DFT results

[SevenNet-l3i5 (machine-learned potential)] rock-salt SnS (space group Fm-3m): unit cell volume (8 atoms) = 199.7 Å³
[DFT-HSE06] η-AuSn4 (space group Ccce): volume of the unit cell = 507.3 Å³, number of formula units Z = 4
[r2SCAN+SOC] Sr4ZnIn (space group P4/mmm, no. 123): unit cell volume (Z = 1) = 234.2 Å³
[r2SCAN+D3(BJ)] WSSe (space group Cm, no. 8): unit cell volume (12 atoms) = 231.5 Å³, volume per atom = 19.30 Å³
[DFT-PBEsol] Mg6Hf2ZrIn3 (space group C2/m, no. 12): volume of the unit cell (24 atoms) = 497.5 Å³
[DFT-r2SCAN] Y3SiO5N (space group Cmc2_1, no. 36): cell volume = 520.0 Å³, number of formula units Z = 4, volume per atom = 13.00 Å³
[PET-OMat-S (machine-learned potential)] iron (space group Fm-3m, no. 225): volume of the conventional unit cell (4 atoms) = 41.31 Å³
[r2SCAN+rVV10] Bi4GaTe7 (space group P-3m1, no. 164): unit cell volume (12 atoms) = 398.2 Å³, volume per atom = 33.18 Å³
[DFT-r2SCAN] TaWN2 (space group P3m1, no. 156): cell volume (8 atoms) = 98.92 Å³
[DFT-r2SCAN] Pd2Tl (space group Pnma, no. 62): conventional cell volume (12 atoms) = 208.8 Å³
[HSEsol] AgBr2 (space group I-4, no. 82): unit cell volume = 387.7 Å³, number of formula units Z = 4
[DFT-r2SCAN] Sc2CuAuGa2 (space group Pmc2_1, no. 26): volume of the conventional unit cell = 208.7 Å³, number of formula units Z = 2, volume per atom = 17.39 Å³
[PET-OMat-S (machine-learned potential)] TaRuBi (space group F-43m): volume of the conventional unit cell = 251.6 Å³, number of atoms in the cell = 12
[r2SCAN+D3(BJ)] rhombohedral aluminium carbide: cell volume (hexagonal axes) = 237.4 Å³, number of atoms in the cell = 21
[rMS-RPBEl] NaSrInF6 (space group P312, no. 149): cell volume = 154.9 Å³, number of formula units Z = 1
[DFT-r2SCAN] BaMg3Ga2 (space group C2/m, no. 12): unit cell volume (24 atoms) = 613.9 Å³
[rMS-RPBEl] Ti3Co4Cu (space group R-3m): unit cell volume (hexagonal axes) = 294.8 Å³, number of atoms in the cell = 24
[rVV10] Cl3F (space group Cmc21): cell volume (16 atoms) = 373.0 Å³, volume per atom = 23.32 Å³
[DFT-r2SCAN] trichromium silicide (space group Pm-3n, no. 223): unit cell volume = 89.46 Å³, number of formula units Z = 2, volume per atom = 11.18 Å³
[r2SCAN, at 300 K with vibrations] vanadium (space group Im-3m, no. 229): cell volume V = 26.76 Å³, number of atoms in the cell = 2
[DFT-r2SCAN] Sc6ReN8 (space group Fm-3m, no. 225): unit cell volume (60 atoms) = 702.6 Å³
[r2SCAN+rVV10] Sr4Bi6O19 (space group I23, no. 197): unit cell volume (58 atoms) = 892.6 Å³
[DFT (LDA)] Y3Ir2Zn (space group P4/mmm, no. 123): volume of the conventional unit cell (6 atoms) = 117.8 Å³, volume per atom = 19.64 Å³
[DFT-r2SCAN] BaSrCuAsO (space group Pm): volume of the unit cell = 228.8 Å³, number of atoms in the cell = 10, volume per atom = 22.88 Å³